rubidium calcium carbonate fluoride (P6̄m2)
functional: r2SCAN meta-GGA
electronic permittivity: 2.39
lowest optical vibration at Γ: 68 cm⁻¹
highest vibration at Γ, with the longitudinal shift: 1557 cm⁻¹
mean frequency of the polar vibrations: 179 cm⁻¹

Cs3LaI4Br2 (P-4)
functional: r2SCAN meta-GGA
electronic permittivity: 3.13
lowest optical vibration at Γ: 18 cm⁻¹
highest vibration at Γ, with the longitudinal shift: 166 cm⁻¹

LaHI₂ (P6₃/mmc)
functional: r2SCAN meta-GGA
electronic permittivity: 4.77

Cs₂BiReO₆ (P1̄)
functional: r2SCAN meta-GGA
electronic permittivity: 3.00
lowest optical vibration at Γ: 12 cm⁻¹
highest vibration at Γ, with the longitudinal shift: 996 cm⁻¹

CaMg₅Sb₄ (I4̄m2)
functional: r2SCAN meta-GGA
electronic permittivity: 9.85

NaMgBO₃ (C2/m)
functional: r2SCAN meta-GGA
electronic permittivity: 2.60
lowest optical vibration: 76 cm⁻¹
highest vibration at Γ, with the longitudinal shift: 1418 cm⁻¹
polar coupling factor 1/ε∞ − 1/ε0: 0.259

orthorhombic mercury(II) oxide
functional: GGA-PBEsol
electronic permittivity: 6.00
lowest optical vibration at Γ: 35 cm⁻¹
highest vibration at Γ, with the longitudinal shift: 657 cm⁻¹
total width of the hyperbolic ranges: 235 cm⁻¹

CsMgTaO4 (Pna21)
functional: r2SCAN meta-GGA
electronic permittivity: 2.61
lowest optical vibration at Γ: -11 cm⁻¹
highest vibration at Γ, with the longitudinal shift: 955 cm⁻¹

MgHfF₆ (R3̄)
functional: r2SCAN meta-GGA
electronic permittivity: 2.09

ordered K₀.₅Na₀.₅AlTe₂ (I422)
functional: r2SCAN meta-GGA
electronic permittivity: 5.94
lowest optical vibration at Γ: 18 cm⁻¹
highest vibration at Γ, with the longitudinal shift: 343 cm⁻¹
frequency of Na in step with its own copies: 72 cm⁻¹

WPo₃O₉ (R3̄)
functional: r2SCAN meta-GGA
electronic permittivity: 6.20

Sr(N3)2 (Ccce)
functional: r2SCAN meta-GGA
electronic permittivity: 2.73
lowest optical vibration at Γ: 75 cm⁻¹
highest vibration at Γ, with the longitudinal shift: 2273 cm⁻¹

K₂Li(BF₄)₃ (P3̄c1)
functional: r2SCAN meta-GGA
electronic permittivity: 1.75

SmBiV₂O₈ (I4̄m2)
functional: r2SCAN meta-GGA
electronic permittivity: 4.60
lowest optical vibration: 55 cm⁻¹
highest vibration at Γ, with the longitudinal shift: 946 cm⁻¹
width of negative permittivity between 770 and 1250 cm⁻¹: 114 cm⁻¹

Li₃BiSe₂Br₂ (P3m1)
functional: r2SCAN meta-GGA
electronic permittivity: 5.58

Pb₅Te₃I₄ (P1̄)
functional: r2SCAN meta-GGA
electronic permittivity: 10.44

RbSb₂F₇ (P2₁/m)
functional: r2SCAN meta-GGA
electronic permittivity: 2.36
lowest optical vibration at Γ: 4 cm⁻¹
highest vibration at Γ, with the longitudinal shift: 583 cm⁻¹
lowest polar vibration: 4 cm⁻¹

SnGe₂S₃ (P3m1)
functional: r2SCAN meta-GGA
electronic permittivity: 6.78
lowest optical vibration at Γ: 14 cm⁻¹
highest vibration at Γ, with the longitudinal shift: 364 cm⁻¹

Na₃Al₃(BO₃)₄ (F4̄3c)
functional: r2SCAN meta-GGA
electronic permittivity: 2.06
lowest optical vibration: 56 cm⁻¹
highest vibration at Γ, with the longitudinal shift: 1396 cm⁻¹
polar coupling factor 1/ε∞ − 1/ε0: 0.234

K₂MgSe₂ (Ibam)
functional: r2SCAN meta-GGA
electronic permittivity: 3.52

sodium lanthanum oxide (I4₁/amd)
functional: r2SCAN meta-GGA
electronic permittivity: 3.64
lowest optical vibration: 79 cm⁻¹
top vibration frequency: 555 cm⁻¹

α-sodium metaaluminate
functional: r2SCAN meta-GGA
electronic permittivity: 2.78
lowest optical vibration at Γ: 208 cm⁻¹
highest vibration at Γ, with the longitudinal shift: 824 cm⁻¹

CsLiCaS₂ (I4̄m2)
functional: r2SCAN meta-GGA
electronic permittivity: 3.43
lowest optical vibration: 37 cm⁻¹
highest vibration at Γ, with the longitudinal shift: 378 cm⁻¹
frequency of Li in step with its own copies: 287 cm⁻¹

Li₃Sc(BO₃)₂ (C2)
functional: GGA-PBEsol
electronic permittivity: 3.21
lowest optical vibration at Γ: 47 cm⁻¹
highest vibration at Γ, with the longitudinal shift: 1386 cm⁻¹